First-principles data

Task: estimate the r2SCAN+rVV10 result for Ag3Gd2CsSe5 (#63) (at 300 K).
Answer: phonon frequency below which 50% of the heat is carried 27 cm-1 and phonon frequency below which 90% of the heat is carried 64 cm-1

Q: What does DFT (r2SCAN) give for MnCu3Se2S2 (#35) (at 300 K)?
A: The phonon frequency below which 50% of the heat is carried is 32 cm-1 and the phonon frequency below which 90% of the heat is carried is 63 cm-1.

Task: estimate the r2SCAN+U result for NiTe6O13 (#148) (at 300 K).
Answer: phonon frequency below which 50% of the heat is carried 34 cm-1 and phonon frequency below which 90% of the heat is carried 131 cm-1

Task: estimate the r2SCAN+rVV10 result for Ba2AsP (#8) (at 600 K).
Answer: phonon frequency below which 50% of the heat is carried 42 cm-1 and phonon frequency below which 90% of the heat is carried 98 cm-1

Task: estimate the DFT (r2SCAN) result for YB4 (#127) (at 600 K).
Answer: phonon frequency below which 50% of the heat is carried 97 cm-1 and phonon frequency below which 90% of the heat is carried 478 cm-1

Task: estimate the DFT (r2SCAN) result for ZrGe2 (Cmcm) (at 300 K).
Answer: phonon frequency below which 50% of the heat is carried 113 cm-1 and phonon frequency below which 90% of the heat is carried 171 cm-1

Task: estimate the DFT (r2SCAN) result for CsPrS2O8 (#52) (at 300 K).
Answer: phonon frequency below which 50% of the heat is carried 41 cm-1 and phonon frequency below which 90% of the heat is carried 151 cm-1

Q: What does DFT (r2SCAN) give for AlPSeS3 (#1) (at 600 K)?
A: The phonon frequency below which 50% of the heat is carried is 47 cm-1 and the phonon frequency below which 90% of the heat is carried is 136 cm-1.